Computed values

Calculations on antifluorite sodium selenide with GLLB-SC yield a hole mass (harmonic mean over directions) of 1.085 m_e.
With GLLB-SC, we obtain for w-aluminum nitride (-0.5% (10-10) biaxial strain) a hole mass (harmonic mean over directions) of 0.729 m_e.
Calculations on InAl2BN4 (P-42m, #111) (-2% [001] uniaxial strain) with GGA-PBEsol yield a hole mass (harmonic mean over directions) of 0.505 m_e, a shear modulus (Hill average) of 117.8 GPa, a Young's modulus (Hill average) of 298.9 GPa, an elastic constant C11 of 333.3 GPa and an elastic constant C12 of 155.6 GPa.
Calculations on Ca4P2O (I4/mmm) (+0.75% biaxial strain in the (110) plane) with rev-vdW-DF2 yield a hole mass (harmonic mean over directions) of 0.405 m_e, an energy relative to the unstrained cell of 1.021 meV/atom and a mean in-plane stress, positive in tension of 0.995 GPa.
With GFN1-xTB (tight binding), we obtain for NaCl-type silver chloride (at a pressure of 4 GPa) (remark: doubtful) a hole mass (harmonic mean over directions) of 0.868 m_e.
Calculations on ordered ZnS0.5Te0.5 (P-4m2, #115) (+2.4% (001) biaxial strain) with LDA yield a hole mass (harmonic mean over directions) of 0.227 m_e, an energy relative to the unstrained cell of 6.693 meV/atom and a mean in-plane stress, positive in tension of 1.915 GPa.
Calculations on rhombohedral germanium telluride (+2% (0001) biaxial strain) with PW91 yield a hole mass (harmonic mean over directions) of 0.245 m_e, an energy relative to the unstrained cell of 5.887 meV/atom and a mean in-plane stress, positive in tension of 1.677 GPa. Measurements on GeTe (R3m) find a hole mass of 0.3 m_e (2e+20 carriers per cm³, density-of-states).
Calculations on InBPSb (R3m, #160) with GGA-PBEsol yield a hole mass (harmonic mean over directions) of 0.154 m_e, a shear modulus (Hill average) of 46.49 GPa, a Young's modulus (Hill average) of 116.1 GPa, an elastic constant C11 of 142.0 GPa and an elastic constant C12 of 40.76 GPa.